Q: What does r²SCAN with HSE06 band edges give for N on O's site in 2H-CuScO2 (P63/mmc) (remark: further charges may be stable)?
A: The unpaired electrons (charge 0) is 1 and the unpaired electrons (charge -1) is 0.00.

Task: estimate the r²SCAN+rVV10 with HSE06 band edges result for the point defect Ag_Zn in AgZn2AlTe4 (silver zinc aluminum telluride) (I-42m).
Answer: unpaired electrons (charge 0) 1 and unpaired electrons (charge -1) 0.00

Q: What does r²SCAN with HSE06 band edges give for the point defect H_i in Cu2ScInO4 (copper scandium indium oxide) (P-3m1)?
A: The unpaired electrons (charge +1) is 0.00 and the unpaired electrons (charge 0) is 1.

Q: What does r²SCAN with HSE06 band edges give for the point defect Li_Ca in CaGeLi2O4 (I-42m) (remark: further charges may be stable)?
A: The unpaired electrons (charge 0) is 1 and the unpaired electrons (charge -1) is 0.00.

Task: estimate the r²SCAN with HSE06 band edges result for the point defect Ni_Ta in natrotantite (Na2O11Ta4) (crystallographic site 18e, x/a = 0.36, y/b = 0, z/c = 0.25) (remark: further charges may be stable).
Answer: unpaired electrons (charge +3) 4, unpaired electrons (charge +2) 1, unpaired electrons (charge +1) 0.00, unpaired electrons (charge -1) 0.00, unpaired electrons (charge -2) 1 and unpaired electrons (charge -3) 2

Task: estimate the r²SCAN with HSE06 band edges result for Zr vacancy in HfZrO4 (P21).
Answer: unpaired electrons (charge +2) 0.00, unpaired electrons (charge +1) 1, unpaired electrons (charge 0) 0.00, unpaired electrons (charge -1) 1, unpaired electrons (charge -2) 0.00 and unpaired electrons (charge -4) 0.00

Task: estimate the r²SCAN+rVV10 with HSE06 band edges result for the point defect S_O in C3H12NNaO8P2 (P-1) (lattice site 2i, frac. coords [0.36, 0.3, 0.97]) (remark: further charges may be stable).
Answer: unpaired electrons (charge +1) 1 and unpaired electrons (charge 0) 0.00

Q: What does r²SCAN with HSE06 band edges give for the point defect Ba_Rb in Rb4Mg3H10 (rubidium magnesium hydride) (Cmce) (on the 8f position with (x, y, z) = (0, 0.04, 0.36)) (remark: further charges may be stable)?
A: The unpaired electrons (charge +1) is 0.00 and the unpaired electrons (charge 0) is 1.

Q: What does r²SCAN with HSE06 band edges give for the point defect Al_Si in HgMgP4Si2 (I-4) (2b site (0, 0, 0.5))?
A: The unpaired electrons (charge 0) is 1 and the unpaired electrons (charge -1) is 0.00.

Q: What does r²SCAN with HSE06 band edges give for the point defect V_Sr in Sr3Ga2O6 (strontium gallium oxide) (I4/mmm) (crystallographic site 4e, x/a = 0, y/b = 0, z/c = 0.18) (remark: further charges may be stable)?
A: The unpaired electrons (charge -1) is 1 and the unpaired electrons (charge -2) is 0.00.

Task: estimate the r²SCAN with HSE06 band edges result for Sr on Ag's site in BaAg2PdF6 (C2/m) (remark: further charges may be stable).
Answer: unpaired electrons (charge +1) 0.00 and unpaired electrons (charge 0) 1

Task: estimate the r²SCAN with HSE06 band edges result for the point defect V_As in chalcopyrite AsGa2P (remark: further charges may be stable).
Answer: unpaired electrons (charge +3) 0.00, unpaired electrons (charge +1) 0.00, unpaired electrons (charge -1) 0.00, unpaired electrons (charge -2) 1 and unpaired electrons (charge -3) 0.00

Task: estimate the r²SCAN+rVV10 with HSE06 band edges result for the point defect As_S in GeInS3 (P-31m).
Answer: unpaired electrons (charge +3) 0.00, unpaired electrons (charge +2) 1, unpaired electrons (charge +1) 0.00, unpaired electrons (charge 0) 1 and unpaired electrons (charge -1) 0.00

Q: What does r²SCAN with HSE06 band edges give for the point defect O_i in Mg6SnO8 (magnesium tin oxide) (Fm-3m) (remark: further charges may be stable; The perfect crystal gains by a distortion that a defect or a carrier set off in another calculation, so it is probably unstable at 0 K, and these numbers are for the undistorted form)?
A: The unpaired electrons (charge +2) is 2, the unpaired electrons (charge 0) is 0.00, the unpaired electrons (charge -1) is 1 and the unpaired electrons (charge -2) is 0.00.

Q: What does r²SCAN with HSE06 band edges give for the point defect Mn_Ga in Ga5Lu3O12 garnet (24d site (0.38, 0, 0.25))?
A: The unpaired electrons (charge +3) is 1, the unpaired electrons (charge +2) is 2, the unpaired electrons (charge +1) is 3, the unpaired electrons (charge 0) is 4 and the unpaired electrons (charge -1) is 5.

Q: What does r²SCAN with HSE06 band edges give for the point defect V_O in K2TiO3 (potassium titanium oxide) (Cmcm) (crystallographic site 8e, x/a = 0.37, y/b = 0, z/c = 0) (remark: further charges may be stable)?
A: The unpaired electrons (charge +2) is 0.00, the unpaired electrons (charge +1) is 1 and the unpaired electrons (charge 0) is 0.00.